- trigonal Ga2Ir2LaSc (space group #164): r²SCAN interband ε2 (0.5 eV) 56, interband ε2 (0.75 eV) 37, interband ε2 (1 eV) 27, interband ε2 (1.25 eV) 26, interband ε2 (1.5 eV) 20, interband ε2 (2 eV) 22
- tetragonal ordered W0.5Mo0.5Cr (space group #123): r²SCAN interband ε2 (3 eV) 28, interband ε2 (5 eV) 18
- tetragonal Ag3In4La2Zn (space group #115): r²SCAN interband ε2 (0.5 eV) 53, interband ε2 (0.75 eV) 37, interband ε2 (1 eV) 25, interband ε2 (1.25 eV) 20, interband ε2 (1.5 eV) 19, interband ε2 (2 eV) 14
- tetragonal CuSb3Zr2 (space group #115): r²SCAN interband ε2 (0.5 eV) 26, interband ε2 (0.75 eV) 29, interband ε2 (1 eV) 28, interband ε2 (1.25 eV) 22, interband ε2 (1.5 eV) 22, interband ε2 (2 eV) 14
- cubic CuHfIrTi (space group #216): r²SCAN interband ε2 (0.5 eV) 76, interband ε2 (0.75 eV) 49, interband ε2 (1 eV) 36, interband ε2 (1.25 eV) 38, interband ε2 (1.5 eV) 22, interband ε2 (2 eV) 11
- Sc2Zn3In3 (space group Pmmm): r²SCAN interband ε2 (0.5 eV) 28, interband ε2 (0.75 eV) 24, interband ε2 (1 eV) 24, interband ε2 (1.25 eV) 24, interband ε2 (1.5 eV) 26, interband ε2 (2 eV) 30
- La2Pd4InSi3 (space group P-4m2): r²SCAN interband ε2 (3 eV) 6.4, interband ε2 (5 eV) 7.4
- tetragonal Ag2In2MgPd2Zr (space group #115): r²SCAN interband ε2 (0.5 eV) 73, interband ε2 (0.75 eV) 41, interband ε2 (1 eV) 25, interband ε2 (1.25 eV) 27, interband ε2 (1.5 eV) 23, interband ε2 (2 eV) 14
- Nb2IrS6 (space group C2/m): r²SCAN+rVV10 interband ε2 (0.5 eV) 5.8, interband ε2 (0.75 eV) 1.3, interband ε2 (1 eV) 2.1, interband ε2 (1.25 eV) 3.4, interband ε2 (1.5 eV) 3.7, interband ε2 (2 eV) 4.2
- cubic As6Rh7Y4 (space group #229): r²SCAN interband ε2 (0.5 eV) 36, interband ε2 (0.75 eV) 40, interband ε2 (1 eV) 36, interband ε2 (1.25 eV) 28, interband ε2 (1.5 eV) 22, interband ε2 (2 eV) 21
- tetragonal Rh2SbSc (space group #139): r²SCAN interband ε2 (3 eV) 16, interband ε2 (5 eV) 11
- rhombohedral Ge5Te6 (space group #166): r²SCAN+rVV10 interband ε2 (0.5 eV) 39, interband ε2 (0.75 eV) 13, interband ε2 (1 eV) 9.8, interband ε2 (1.25 eV) 16, interband ε2 (1.5 eV) 27, interband ε2 (2 eV) 45
- orthorhombic Au5Cu6Pt (space group #71): r²SCAN interband ε2 (3 eV) 8.2, interband ε2 (5 eV) 5.0
- Mg7Zn2 (space group P-3m1): r²SCAN interband ε2 (3 eV) 3.7, interband ε2 (5 eV) 0.65
- cubic CoIrScTi (space group #216): r²SCAN interband ε2 (0.5 eV) 41, interband ε2 (0.75 eV) 26, interband ε2 (1 eV) 22, interband ε2 (1.25 eV) 21, interband ε2 (1.5 eV) 18, interband ε2 (2 eV) 23
- orthorhombic AgIn5Zr2 (space group #55): r²SCAN interband ε2 (0.5 eV) 33, interband ε2 (0.75 eV) 24, interband ε2 (1 eV) 19, interband ε2 (1.25 eV) 18, interband ε2 (1.5 eV) 21, interband ε2 (2 eV) 29
- rhombohedral LaNiPtZn (space group #160): r²SCAN interband ε2 (3 eV) 9.3, interband ε2 (5 eV) 6.2
- monoclinic AuNb2S6 (space group #12): r²SCAN+rVV10 interband ε2 (3 eV) 10, interband ε2 (5 eV) 15
- hexagonal Ru3Sc5 (space group #193): r²SCAN interband ε2 (0.5 eV) 44, interband ε2 (0.75 eV) 41, interband ε2 (1 eV) 45, interband ε2 (1.25 eV) 36, interband ε2 (1.5 eV) 25, interband ε2 (2 eV) 28
- hexagonal IrLuSn (space group #189): r²SCAN interband ε2 (3 eV) 17, interband ε2 (5 eV) 11
- hexagonal NiZn3Zr2 (space group #194): r²SCAN interband ε2 (3 eV) 11, interband ε2 (5 eV) 6.7
- monoclinic Bi2Pd8Sc (space group #12): r²SCAN interband ε2 (3 eV) 15, interband ε2 (5 eV) 7.1
- hexagonal C15Re5Tb12 (space group #189): r²SCAN interband ε2 (0.5 eV) 12, interband ε2 (0.75 eV) 12, interband ε2 (1 eV) 12, interband ε2 (1.25 eV) 13, interband ε2 (1.5 eV) 18, interband ε2 (2 eV) 14
- orthorhombic AgInLa (space group #44): r²SCAN interband ε2 (0.5 eV) 33, interband ε2 (0.75 eV) 41, interband ε2 (1 eV) 41, interband ε2 (1.25 eV) 26, interband ε2 (1.5 eV) 26, interband ε2 (2 eV) 19